crystal; space group; case; method; remark; result
AgMg3(CO3)4; C2; at 600 K; r²SCAN; -; "median free path (heat carriers) 7.2 nm; median speed (heat carriers) 3.1 km/s; median lifetime (heat carriers) 2.5 ps"
Bi₄TeSe₅; P-3m1, trigonal; (01-13) slab; r²SCAN+rVV10; -; surface energy 0.43 J/m²
YScAu₂Ga₂; P-3m1, trigonal; -; r²SCAN; -; "permittivity at 633 nm (ε1) 1.9; permittivity at 633 nm (ε2) 17"
melt-quenched amorphous In₄₀O₆₀; -; point defect Clᵢ, averaged over sites; HSE; "this method missed its lab check; a learned potential made the glass; often inside a band"; "vertical level above valence band (charge 0 to -1) 2.57 eV; vertical level below conduction band (charge 0 to -1) -0.39 eV"
Gd(CN₂)Cl; P2₁/m, monoclinic; -; r²SCAN; -; "field gradient Vzz (Gd) -14.1 ×10²¹ V/m²; field gradient's asymmetry (Gd) 0.30; quadrupole coupling size (Gd) 434 MHz; highest NQR line (Gd) 220 MHz; field gradient Vzz (C) -4.14 ×10²¹ V/m²; field gradient's asymmetry (C) 0.26"
ZnNiCoF6; P-31c; -; r²SCAN+U; -; "field gradient Vzz (F) -8.78 ×10²¹ V/m²; field gradient's asymmetry (F) 0.76"
Pd2AuCu4; Cmcm; -; r²SCAN; -; formation energy -0.10 eV per atom
BaGdCuO2(BO3); P4bm; (201) surface; r²SCAN; may be polar; surface energy 1.12 J/m²
HoZn₃P₃; P6₃/mmc, hexagonal; -; r²SCAN; 4f levels left out; "energy above hull 0.0 meV/atom; density 5.62 g/cm³"
Sb₂TeSe₂; R-3m, rhombohedral; (01-18) slab, Se termination above Sb, from the bulk band edges; r²SCAN+rVV10; -; surface ionization energy 4.81 eV
Mg₆Rh₅Ir; Immm, orthorhombic; -; r²SCAN; -; "width of hyperbolic range 0.00 eV; mean interband ε2 from 800 to 2500 nm 15"
Sc₄BiS₂; Cmcm, orthorhombic; -; r²SCAN; -; bulk modulus 88 GPa
ScHf₂Zr₄Ti; P4/mmm, tetragonal; -; r²SCAN; metallic, and in good metals electrons carry most of the heat; "bulk over shear modulus 2.50; longitudinal sound speed 4.27 km/s; transverse sound speed 2.18 km/s; mean sound speed 2.44 km/s; Debye temperature 258 K; minimum lattice thermal conductivity 0.61 W/(m K)"
chalcopyrite AgGaSe₂; -; point defect v_Ga; r²SCAN with HSE06 band edges; -; "unpaired electrons (charge +2) 1; unpaired electrons (charge -1) 0.00; unpaired electrons (charge -2) 1; unpaired electrons (charge -3) 0.00"
MgZnMn₂O₆; R3, rhombohedral; absolute temperature 300 K; r²SCAN+U; -; "frequency below which heat is carried in 100 nm grains (50%) 101 cm-1; frequency below which heat is carried in 100 nm grains (90%) 280 cm-1"
Rb₂BaSrBr₆; P2₁/c, monoclinic; -; r²SCAN+rVV10; -; mean electron effective mass 0.38 electron masses
amorphous Sn67Zn33 oxide; -; -; r²SCAN+rVV10; a learned potential made the glass; "electronic dielectric constant 4.28; static dielectric constant 13.7"
perovskite InCrO₃; -; point defect v_Cr⁰, Cr-rich limit; r²SCAN+U; -; change of net moment 4 μB
Pt₂Si(001)/Si(001) interface with B substituted for Si; -; sheet concentration of 0.84×10¹⁴ atoms/cm²; r²SCAN; "the Fermi level reaches a band edge; an idealized interface; this method failed its lab check"; shift of the electron barrier (doped less clean) 0.32 eV
In (101) bonded to V₂C (110); -; -; r²SCAN+rVV10; -; "work of separation 2.72 J/m²; work of adhesion (at most twice the metal's surface energy) 1.03 J/m²; contact angle 0 degrees; spacing 1.59 Å"
sulfospurrite (Ca₅Si₂O₈(SO₄)); -; -; r²SCAN; -; "rms displacement at 298 K (S, a) 0.144 Å; rms displacement at 298 K (S, b) 0.072 Å; rms displacement at 298 K (S, c) 0.076 Å; rms displacement at 298 K (O, a) 0.130 Å; rms displacement at 298 K (O, b) 0.100 Å; rms displacement at 298 K (O, c) 0.102 Å"
MnCuAl; P4/nmm, tetragonal; -; LDA (VWN); -; theoretical band gap 0.00 eV
TaNbCN; Pmma; -; r²SCAN; -; "electron-phonon coupling constant λ 0.633; electrons' mean free path at 300 K 4.436 nm"
HfAl₇; Fm-3m, cubic; keeping the HfGa₇ lattice; rev-vdW-DF2; -; density of states within about 0.2 eV of the Fermi level 0.544 states/eV per atom
hexagonal ZnTiO₃; -; (0001) in-plane biaxial strain of +1%; r²SCAN; -; "energy relative to the unstrained cell 2.644 meV/atom; mean in-plane stress, positive in tension 4.194 GPa"
Pb₂PtO₆; Pnnm, orthorhombic; -; r²SCAN; -; bulk modulus 105 GPa
La₄IrPd; C2/c, monoclinic; -; r²SCAN; -; formation energy -0.58 eV per atom
Na₄Br₃Cl; Pm-3m, cubic; -; r²SCAN+rVV10; -; mean electron effective mass 0.35 electron masses
Sr₃Co(CN)₃; P6₃/m, hexagonal; point defect v_Co; r²SCAN with HSE06 band edges; further charges may be stable; "transition level above valence band (+3/+2) 0.01 eV; transition level below conduction band (+3/+2) 1.68 eV; transition level above valence band (+2/+1) 0.08 eV; transition level below conduction band (+2/+1) 1.60 eV"
Y5Ir2O12; C2/m; -; vdW-DF-C09; doubtful: it includes the strain energy of another functional's geometry; formation energy -2.94 eV per atom
Ce₃BeCrS₇; P6₃, hexagonal; -; r²SCAN; -; "energy above hull 23 meV/atom; cohesive energy 5.24 eV/atom; density 4.49 g/cm³"
KCrHfS4; P2/m; -; r²SCAN shifted to the HSE06 gap; -; "theoretical onset above band gap 0.19 eV; onset of direct absorption at 10 per μm 2.65 eV; direct absorption at 589 nm 0.00 per μm; efficiency of an ideal solar cell 0.5 μm thick by direct absorption 14.0 %"